Within r2SCAN, the (100) surface of Al8SbAs7 (F-43m) (ending in half a plane of Al over 4 As, from the bulk band edges) is found to have a surface electron affinity of 4.15 eV.
Within r2SCAN+rVV10, monoclinic NaPb₂YBr₈ (P2/m) is found to have a mean Bader charge (Na) of 0.88 e, a mean Bader charge (Pb) of 1.22 e, a mean Bader charge (Y) of 2.10 e and a mean Bader charge (Br) of -0.68 e.
monoclinic PbSO₃ (lead sulphite) (P2₁/m) was studied in HSE06, where its magnetic moment equals 0.00 μB/atom.
Free holes in trigonal Sr₂CaS₃ (P-3m1) was studied in HSE06 with spin–orbit coupling, where its highest power factor over relaxation time (300 K) equals 8.7 ×10¹⁰ W/(m K² s).
CaAl2Si6O16 (P1) was studied in r2SCAN, where its strongest infrared line equals 940 cm-1, its strongest infrared line's intensity equals 2770 km/mol, its total infrared intensity equals 18135 km/mol and its highest polar longitudinal frequency equals 1261 cm-1.
Within r2SCAN+rVV10 with HSE06 band edges, the Mg₂GeO₄(110)/KNbO₃(010) interface is found to have a valence offset (film less substrate) of -0.13 eV and a conduction offset (film less substrate) of 1.83 eV.
N-type conduction in tetragonal BaSr₂CaSb₂O (I4mm) was studied in HSE06 with spin–orbit coupling, where its highest power factor over relaxation time (300 K) equals 2.7 ×10¹⁰ W/(m K² s), its highest power factor over relaxation time (600 K) equals 7.2 ×10¹⁰ W/(m K² s) and its highest power factor over relaxation time (900 K) equals 12 ×10¹⁰ W/(m K² s).
Within r2SCAN, monoclinic V₄W₂Zn₃C₃ (C2/c) is found to have a resistivity times mean free path along worst axis of 29.2 ×10⁻¹⁶ Ω m².
cobalt(II) aluminate spinel was studied in Boltzmann equation in the hybrid HSE06, where its share of the lattice thermal conductivity that is tunnelling between modes at 300 K by the Boltzmann equation in HSE06 equals 3.17 % and its mean width of the phonons, as a share of their frequency, at 300 K by the Boltzmann equation in HSE06 equals 0.79 %.
Within HSE06, orthorhombic In₂B₂As₃Sb (Fmm2) (under 2 GPa) is found to have a theoretical band gap of 0.00 eV.
Within r2SCAN+rVV10, amorphous As27Si23Se50 (remark: a learned potential made the glass) is found to have a density of 3.738 g/cm³, a Young's modulus of 15.227 GPa, a mean coordination of 2.731, a mean bond length of 2.357 Å and a formation energy of -0.231 eV/atom.
Within r2SCAN, orthorhombic Ca₃Zr₂O₇ (Cmcm) (remark: has imaginary modes; without LO-TO splitting) is found to have a highest zone-center phonon of 787 cm-1.